Task: estimate the PBE+U result for CsF9Mn2Rb2 (P63/mmc).
Answer: conventional cell volume 518.0 Å³ and number of atoms in the cell 28

Q: What does r²SCAN+rVV10 give for Au2Cs2Sb3SnYb6 (P4mm)?
A: The conventional cell volume (Z = 1) is 442.8 Å³ and the volume per atom is 31.63 Å³.

Task: estimate the r²SCAN+D3(BJ) result for As2O2S (C2).
Answer: conventional cell volume 191.2 Å³ and number of atoms in the cell 10

Q: What does SCAN give for Cd2SeTe (P3m1)?
A: The conventional cell volume is 125.9 Å³ and the number of formula units Z is 1.

Q: What does r²SCAN give for fluorite-type CoSi2 (Fm-3m)?
A: The conventional cell volume (Z = 4) is 150.1 Å³ and the volume per atom is 12.51 Å³.

Q: What does LDA give for Cl2FK (P4/mmm)?
A: The conventional cell volume (Z = 1) is 88.28 Å³.

Q: What does r²SCAN give for chromium diboride (CrB2) (I41/amd)?
A: The conventional cell volume is 93.24 Å³ and the number of atoms in the cell is 12.

Task: estimate the r²SCAN+SOC result for WGaBr6 (F-43m).
Answer: conventional cell volume 1072 Å³ and number of atoms in the cell 32

Q: What does GGA-PBE give for cubic barium metastannate?
A: The conventional cell volume (5 atoms) is 72.82 Å³.

Q: What does optB88-vdW give for Ga2AlP2As (P-3m1)?
A: The conventional cell volume is 109.2 Å³, the number of atoms in the cell is 6 and the volume per atom is 18.21 Å³.

Q: What does LDA give for In2NP5Sc3Y (C2/m)?
A: The conventional cell volume is 438.5 Å³, the number of atoms in the cell is 24 and the volume per atom is 18.27 Å³.

Task: estimate the GGA-PBE result for Li8Se3S (Pm-3m).
Answer: conventional cell volume (12 atoms) 209.5 Å³